Simulation summary

HISS gives MoHfGe in Pnma, No. 62 (uniaxial strain ε = +0.5% along [010]) a near-Fermi-level density of states (DOS, window half-width ≈ 0.4 eV) of 0.288 states/eV per atom, a strain energy E_s of 0.162 meV/atom and a uniaxial stress (+ tensile, − compressive) of 0.704 GPa.
r2SCAN gives Rh₅TiP in P4/mmm, No. 123 a lightness in the CIE L*a*b* color space of 79, a CIELAB a* (+ red, − green) of 1, a CIELAB b* of -7 and a CIE 1976 a,b chroma of 7.
r2SCAN predicts that CuCo₂FeN in P4/mmm, No. 123 has a G of 88.2 GPa, a Young's modulus E of 231 GPa, a Poisson coefficient of 0.31, a calculated density of 7.97 g/cc, a bulk modulus B of 199 GPa and a universal anisotropic index of 0.91.
r2SCAN+U predicts that Cr5O12 in Pbcn has a B/G of 1.35, a longitudinal acoustic velocity of 6.04 km s⁻¹, a S-wave velocity V_S of 3.69 km s⁻¹, an average sound speed v_avg of 4.07 km s⁻¹, a Debye temperature of 531 K and a minimum lattice thermal conductivity of 1.4 W/m-K.
PBEsol gives B₃PAsSb in Cm, No. 8 (uniaxial strain ε = +0.8% along [100]) a strain energy E_s of 0.849 meV/atom and a uniaxial stress (+ tensile, − compressive) of 2.454 GPa.
r2SCAN predicts that Ga₂Cu₂Ni₂TiHf in P4̄m2, No. 115 has an elastic stiffness C11 of 264 GPa, an elastic stiffness C12 of 83.6 GPa, an elastic stiffness C13 of 149 GPa, an elastic stiffness C33 of 198 GPa, an elastic stiffness C44 of 90.0 GPa and an elastic stiffness C66 of 25.8 GPa.
r2SCAN+U gives MnNiTeO₆ in P4₂nm, No. 102 (T = 300 K) a lattice thermal conductivity of 28 W/m-K, a κ_lat without phonon-isotope scattering of 28 W/m-K, a lattice thermal conductivity at a grain size of 100 nm of 14 W/m-K, a lattice contribution to the thermal diffusivity of 9.5 mm²/s, a volumetric heat capacity at constant volume of 2.90 MJ/(m³ K) and a heat-capacity-weighted anharmonic linewidth (% of frequency) of 0.71.
r2SCAN+rVV10 predicts that Cs7Co4Se8 in C2/c has a calculated band-gap energy of 0.44 eV.
r2SCAN+rVV10 predicts that LuKSe₂ in R3̄m, No. 166 has a formation energy from the elements of -1.99 eV atom⁻¹.
r2SCAN+rVV10 gives Rb2Cd2TeSe2 in C2/m an average Bader charge of Rb of 0.80 e, an average Bader charge of Cd of 0.72 e, an average Bader charge of Te of -1.02 e and an average Bader charge of Se of -1.01 e.
LDA predicts that B19 PdTi (under biaxial strain of +2.4% in the (100) plane, other dimensions fixed) has a lowest optical-branch frequency at the BZ center (negative for an imaginary mode) of 69.83 1/cm.
r2SCAN predicts that MnNiRhSn in F-43m has an occupation n_3d per Mn atom of 5.5, a band center ε_3d − E_F of occupied Mn states of -3.19 eV, an occupation n_3d per Ni atom of 8.9, a band center ε_3d − E_F of occupied Ni states of -2.25 eV, an occupation n_4d per Rh atom of 8.6 and a band center ε_4d − E_F of occupied Rh states of -3.02 eV.